{"formula": "PtRu2Sc8", "sg": "Imm2, orthorhombic", "xc": "r²SCAN", "field gradient Vzz (Ru) [×10²¹ V/m²]": 8.86, "field gradient's asymmetry (Ru)": 0.22, "quadrupole coupling size (Ru) [MHz]": 98.5, "highest NQR line (Ru) [MHz]": 29.3}
{"formula": "Sn2Mg6N", "sg": "Fm-3m, cubic", "xc": "r²SCAN", "field gradient Vzz (Mg) [×10²¹ V/m²]": -1.93, "field gradient's asymmetry (Mg)": 0.00, "quadrupole coupling size (Mg) [MHz]": 9.29, "highest NQR line (Mg) [MHz]": 2.79, "field gradient Vzz (Sn) [×10²¹ V/m²]": 0.00, "field gradient Vzz (N) [×10²¹ V/m²]": 0.00}
{"formula": "RuCoScP2", "sg": "I-4m2, tetragonal", "xc": "r²SCAN", "field gradient Vzz (Sc) [×10²¹ V/m²]": -1.17, "field gradient's asymmetry (Sc)": 0.00, "quadrupole coupling size (Sc) [MHz]": 6.21, "highest NQR line (Sc) [MHz]": 1.33, "field gradient Vzz (Co) [×10²¹ V/m²]": -1.80, "field gradient's asymmetry (Co)": 0.00}
{"formula": "Ba2RhP", "sg": "R3m", "xc": "r2SCAN+rVV10", "field gradient Vzz (Rh) [×10²¹ V/m²]": 10.7, "field gradient's asymmetry (Rh)": 0.00, "field gradient Vzz (P) [×10²¹ V/m²]": -3.85, "field gradient's asymmetry (P)": 0.00}
{"formula": "Rb3SbSe3", "sg": "P2_13, cubic", "xc": "r2SCAN+rVV10", "field gradient Vzz (Sb) [×10²¹ V/m²]": -23.6, "field gradient's asymmetry (Sb)": 0.00, "quadrupole coupling size (Sb) [MHz]": 310, "highest NQR line (Sb) [MHz]": 93.1, "field gradient Vzz (Se) [×10²¹ V/m²]": 34.3, "field gradient's asymmetry (Se)": 0.10}
{"formula": "AlCu5", "sg": "P-62m, hexagonal", "xc": "r²SCAN", "field gradient Vzz (Al) [×10²¹ V/m²]": 0.13, "field gradient's asymmetry (Al)": 0.00, "quadrupole coupling size (Al) [MHz]": 0.449, "highest NQR line (Al) [MHz]": 0.135}
{"formula": "LaB2C2", "sg": "P4/mbm", "xc": "r²SCAN", "field gradient Vzz (La) [×10²¹ V/m²]": -6.56, "field gradient's asymmetry (La)": 0.00, "quadrupole coupling size (La) [MHz]": 32.7, "highest NQR line (La) [MHz]": 7.00, "field gradient Vzz (B) [×10²¹ V/m²]": 1.56, "field gradient's asymmetry (B)": 0.22}
{"formula": "FeNa2AtO6", "sg": "P2_1/c, monoclinic", "xc": "r2SCAN+U", "field gradient Vzz (At) [×10²¹ V/m²]": 4.13, "field gradient's asymmetry (At)": 0.42}
{"formula": "Sc5Ge2Te2", "sg": "Cmce", "xc": "r²SCAN", "field gradient Vzz (Ge) [×10²¹ V/m²]": 5.31, "field gradient's asymmetry (Ge)": 0.11, "quadrupole coupling size (Ge) [MHz]": 25.2, "highest NQR line (Ge) [MHz]": 4.19, "field gradient Vzz (Te) [×10²¹ V/m²]": -2.72, "field gradient's asymmetry (Te)": 0.42}
{"formula": "Hf2CdTeO8", "sg": "Cmmm, orthorhombic", "xc": "r²SCAN", "field gradient Vzz (Te) [×10²¹ V/m²]": 6.33, "field gradient's asymmetry (Te)": 0.43}
{"formula": "Hf2Nd2O5S2", "sg": "I4/mmm, tetragonal", "xc": "r²SCAN", "field gradient Vzz (Hf) [×10²¹ V/m²]": 12.7, "field gradient's asymmetry (Hf)": 0.00, "quadrupole coupling size (Hf) [MHz]": 1031, "highest NQR line (Hf) [MHz]": 221, "field gradient Vzz (S) [×10²¹ V/m²]": -0.114, "field gradient's asymmetry (S)": 0.00}
{"formula": "Au3AgPd4", "sg": "P2/m, monoclinic", "xc": "r²SCAN", "field gradient Vzz (Ag) [×10²¹ V/m²]": -2.10, "field gradient's asymmetry (Ag)": 0.96}
{"formula": "C8H12N2S2Zn2", "sg": "Cmc2_1, orthorhombic", "xc": "r2SCAN+rVV10", "field gradient Vzz (N) [×10²¹ V/m²]": -6.88, "field gradient's asymmetry (N)": 0.37, "quadrupole coupling size (N) [MHz]": 3.40, "highest NQR line (N) [MHz]": 2.87, "field gradient Vzz (Zn) [×10²¹ V/m²]": 2.54, "field gradient's asymmetry (Zn)": 0.42}
{"formula": "Al4Au3Ca2Ge", "sg": "P-4m2, tetragonal", "xc": "r²SCAN", "field gradient Vzz (Ca) [×10²¹ V/m²]": 1.37, "field gradient's asymmetry (Ca)": 0.55, "quadrupole coupling size (Ca) [MHz]": 1.36, "highest NQR line (Ca) [MHz]": 0.281, "field gradient Vzz (Ge) [×10²¹ V/m²]": -11.4, "field gradient's asymmetry (Ge)": 0.00}
{"formula": "ZnRb2AsH", "sg": "P2_1/m, monoclinic", "xc": "r2SCAN+rVV10", "field gradient Vzz (Zn) [×10²¹ V/m²]": 15.1, "field gradient's asymmetry (Zn)": 0.20, "quadrupole coupling size (Zn) [MHz]": 44.5, "highest NQR line (Zn) [MHz]": 13.2, "field gradient Vzz (As) [×10²¹ V/m²]": 6.28, "field gradient's asymmetry (As)": 0.35}
{"formula": "Rb2WBr5Cl", "sg": "Fmm2", "xc": "r2SCAN+U+rVV10", "field gradient Vzz (Cl) [×10²¹ V/m²]": 11.3, "field gradient's asymmetry (Cl)": 0.54, "quadrupole coupling size (Cl) [MHz]": 22.2, "highest NQR line (Cl) [MHz]": 11.6}